Computed values

crystal  symmetry  theory  remark  ratio of bulk to shear moduli (K/G)  longitudinal sound velocity [km s⁻¹]  speed of sound (transverse waves) [km s⁻¹]  mean sound speed [km s⁻¹]  Debye temperature (ΘD) [K]  minimum lattice thermal conductivity [W m-1 K-1]
Ca₂NiSi₂  C2/m  r2SCAN  metallic, and in good metals electrons carry most of the heat  2.36  5.44  2.83  3.17  347  0.84
As₂NdPd₂  I4/mmm  r2SCAN  metallic, and in good metals electrons carry most of the heat  2.99  4.35  2.09  2.35  262  0.67
AuLi₂Sn  F-43m  r2SCAN  metallic, and in good metals electrons carry most of the heat  2.33  3.56  1.86  2.08  241  0.61
MnPd₉V₂  P4/mmm  r2SCAN  metallic, and in good metals electrons carry most of the heat  2.51  5.04  2.57  2.88  350  0.94
AsAu₂Ca₂Sb  P3m1  r2SCAN  metallic, and in good metals electrons carry most of the heat  1.99  3.54  1.94  2.16  224  0.50
Ca2Cu3GaGe4  P-4m2  r2SCAN  metallic, and in good metals electrons carry most of the heat  1.98  4.87  2.67  2.98  341  0.84
CuGaS₄Sn  I-4  r2SCAN  -  1.74  4.40  2.51  2.79  297  0.67
BeHg₃S₄  I-42m  r2SCAN  -  3.00  3.76  1.81  2.03  214  0.52
B₂CLa  R-3m  r2SCAN  metallic, and in good metals electrons carry most of the heat  1.37  7.11  4.32  4.78  605  1.6
Bi₂CaO₆Rh  P2₁/c  r2SCAN  -  1.52  4.24  2.51  2.78  346  0.90
SrIrSbO6  P-31c  r2SCAN  -  2.33  5.00  2.61  2.92  358  0.96
La₂Mg₁₆Pd  R3m  r2SCAN  metallic, and in good metals electrons carry most of the heat  1.67  5.16  2.97  3.30  341  0.74
BaAgAuZn  R3m  r2SCAN  metallic, and in good metals electrons carry most of the heat  2.48  3.06  1.56  1.75  176  0.39
Ti3Te  P21/m  r2SCAN  metallic, and in good metals electrons carry most of the heat  1.94  5.24  2.90  3.23  362  0.87
IrNi₂Zn₄  I4/mmm  r2SCAN  metallic, and in good metals electrons carry most of the heat  2.50  4.94  2.52  2.83  351  0.97
CFe₃Mg  R-3m  r2SCAN  metallic, and in good metals electrons carry most of the heat  1.57  6.73  3.95  4.38  571  1.6
Nb₂PZr  Cmcm  r2SCAN  metallic, and in good metals electrons carry most of the heat  1.81  6.44  3.63  4.04  462  1.1
tetragonal spinel CuO₄Rh₂  -  r2SCAN  -  3.79  5.72  2.53  2.85  384  1.2
ordered Na₀.₅Li₂.₅Sn₂  R3m  r2SCAN  metallic, and in good metals electrons carry most of the heat  3.15  3.18  1.50  1.69  179  0.43
GdPt2In  P63/mmc  r2SCAN  metallic, and in good metals electrons carry most of the heat  3.15  3.73  1.76  1.98  216  0.54
CuInPdZr  F-43m  r2SCAN  metallic, and in good metals electrons carry most of the heat  3.24  4.68  2.19  2.46  285  0.76
Mg3Zn7Ga2  R-3m  r2SCAN  metallic, and in good metals electrons carry most of the heat  4.24  4.06  1.72  1.94  227  0.64
GeNi₂Sr  R-3m  r2SCAN  metallic, and in good metals electrons carry most of the heat  2.24  4.61  2.44  2.73  304  0.74
Ag₂Se₄V  P-42m  r2SCAN+rVV10  metallic, and in good metals electrons carry most of the heat  3.37  2.47  1.14  1.28  127  0.29